Mo₂BC [Cmcm]
functional: the RPA on formation and cohesion (on r2SCAN's orbitals)
formation energy by the RPA: -0.29 eV per atom
cohesive energy by the RPA: 6.63 eV per atom

cubic Mg₂Ge
functional: MACE-MPA-0 (machine-learned potential)
volume: 22 Å³/atom

Al3AsSb2 [P3m1], at 1 GPa
functional: DFT (PBEsol)
volume: 27 Å³/atom

Mg₄ZnO₄(OH)₂ [P3̄m1]
functional: r2SCAN+rVV10
nearest neighbours (O–H): 0.96 Å
nearest neighbours (Mg–O): 2.04 Å
nearest neighbours (Zn–O): 2.14 Å

Ti₂PtAgAl₂ [P6̄m2]
functional: DFT-LDA
calculated band gap: 0.0 eV

BaPd₂Si₂ [Cmcm]
functional: DFT (r2SCAN)
mean Bader basin volume (Ba): 28.5 Å³
mean Bader basin volume (Pd): 21.5 Å³
mean Bader basin volume (Si): 20.8 Å³

rhombohedral NdAlO₃(0001)/high-temperature BaSiO₃(001) interface
functional: r2SCAN+rVV10
work of separation: 1.08 J/m²
shortest distance across: 2.39 Å
interface dipole: 0.78 eV

MnIr₅ [Amm2]
functional: DFT (r2SCAN)
states at the Fermi level per eV per atom of its element (Mn 3d): 0.58
states at the Fermi level per eV per atom of its element (Ir 5d): 0.96

HgCd₂SeS₂ [Cmc2₁]
functional: r2SCAN and r2SCAN+rVV10
electronic permittivity: 6.80
ionic permittivity: 5.25
refractive index: 2.61
birefringence: 0.021
reflectance below the gap: 0.199
electronic polarisability: 24.8 Å³ per formula unit

BeAl₂Ta₂O₉ [Cc]
functional: DFT (r2SCAN)
calculated least direct gap: 4.53 eV
calculated band gap with spin-orbit coupling: 4.43 eV

Y₂Zn₂Se₅ [I4/mmm]
functional: r2SCAN+rVV10
volume: 26 Å³/atom

K₂CuVSe₄ [Fddd]
functional: r2SCAN+rVV10
energy above hull: 0.0 meV/atom
cohesive energy: 3.76 eV/atom
density: 3.95 g/cm³

MgCdTe₂ [P3m1], magnesium on the cadmium site, at the allowed chemical potentials that minimize its formation energy
functional: r2SCAN+rVV10 with HSE06 band edges
formation energy with Fermi level in mid gap: -0.01 eV

Rb2BaOsO4 [I-4]
functional: DFT (r2SCAN)
electron mass (in the ab plane): 1.1 m_e
electron mass (along c): 1.6 m_e

LiTaO3 [P-1]
functional: DFT (r2SCAN)
electron density of states mass: 10 m_e
effective density of conduction states at 300 K: 8.3e+20 per cm³
distance to the next conduction band: 0.32 eV
hole mass: 2.0 m_e
hole density of states mass: 5.0 m_e
effective density of valence states at 300 K: 2.8e+20 per cm³

Ta₅VFe₄ [P4/mmm]
functional: DFT (r2SCAN)
field gradient Vzz (V): 2.62 ×10²¹ V/m²
field gradient's asymmetry (V): 0.00
quadrupole coupling size (V): 3.29 MHz
highest NQR line (V): 0.705 MHz

Sc3In2 [R-3m]
functional: DFT (r2SCAN)
mean Bader charge (Sc): 1.26 e
mean Bader charge (In): -1.89 e

InB₃N₃P [Amm2]
functional: vdW-DF3-opt2
volume: 14 Å³/atom

MoO₂ [Pnma]
functional: hybrid DFT (HSE06)
lattice thermal conductivity along a at 300 K by the Boltzmann equation in HSE06: 27.35 W/(m K)
lattice thermal conductivity along b at 300 K by the Boltzmann equation in HSE06: 22.70 W/(m K)
lattice thermal conductivity along c at 300 K by the Boltzmann equation in HSE06: 16.82 W/(m K)
free path beyond which half of the heat is carried at 300 K by the Boltzmann equation in HSE06: 115.4 nm
mean lattice thermal conductivity with one isotope of each element at 300 K by the Boltzmann equation in HSE06: 23.36 W/(m K)
share of the heat-carrying phonons' scattering that is by four-phonon collisions at 300 K by the Boltzmann equation in HSE06: 1.3 %

C₂₂H₃₂CdN₁₂O₁₀ [P1̄]
functional: r2SCAN+rVV10
field gradient Vzz (Cd): 3.30 ×10²¹ V/m²
field gradient's asymmetry (Cd): 0.75

BaFe(BO3)2 [P-1]
functional: r2SCAN+U
distance to the next valence band of its spin: 0.11 eV

Ce4CO3 [R-3m]
functional: DFT (r2SCAN)
states at the Fermi level per eV per atom of its element (Ce 5d): 0.37
states at the Fermi level per eV per atom of its element (Ce 4f): 0.89
states at the Fermi level per eV per atom of its element (C 2p): 0.050
states at the Fermi level per eV per atom of its element (O 2p): 0.023

YSc₄Rh₅ [P4/mmm]
functional: DFT (r2SCAN)
absorption of a small sphere in water (400 to 700 nm): 23 μm²/μm³
absorption of a small sphere in water (700 to 1350 nm): 5.9 μm²/μm³

HoCrTeO₆ [P3̄1c]
functional: r2SCAN+U
volume: 12 Å³/atom

MgGa₂TeO₆ [C2/c]
functional: DFT (r2SCAN)
calculated band gap: 3.5 eV

Li₂AtBr [P3m1]
functional: r2SCAN shifted to the HSE06 gap + spin-orbit coupling
refractive index at 589 nm (across c): 1.89
refractive index at 589 nm (along c): 1.90

MgGa₂F₆ [C2/c]
functional: DFT (r2SCAN)
mean Bader basin volume (Mg): 4.6 Å³
mean Bader basin volume (Ga): 12.5 Å³
mean Bader basin volume (F): 14.2 Å³

Ba₈AgAs₅ [I4̄], neutral silver on the arsenic site (site 2 of 2), simulation box of 28 atoms
functional: vdW-DF-C09
remark: doubtful: the moment doesn't fit the electron count, so bands are partly filled on this k-mesh
net spin moment of the cell: 1.669 μB
largest spin moment on one atom: 0.167 μB

TaMo₈Fe(501) slab [P4/m]
functional: DFT (r2SCAN)
surface energy: 3.1 J/m2

CaInGa4 [P6/mmm]
functional: DFT (r2SCAN)
unscreened plasma energy of free electrons: 6.80 eV
least unscreened plasma energy over polarisations: 5.00 eV
lowest plasmon: 12.85 eV
plasmonic quality −ε1/ε2 at 633 nm: 0.89
sunlight absorbed by an opaque piece: 21 %
daylight through a 10 nm film: 11 %

Rb₅Au₃O₂ [Pbam], at a temperature of 300 K
functional: r2SCAN+rVV10
cubic forces at classical thermal displacements percent of harmonic: 28
four phonon percent of heat carrying phonons scattering: 18
tunnelling percent of conductivity: 28

Ga₃Al₂P₂Sb₃ [R3m]
functional: DFT (PBEsol)
elastic constant C44: 31.15 GPa
Poisson's ratio (Hill average): 0.260
Vickers hardness (empirical estimate): 5.460 GPa
longitudinal speed of sound in a polycrystal: 4.938 km/s
transverse speed of sound in a polycrystal: 2.813 km/s
elastic Debye temperature: 318.0 K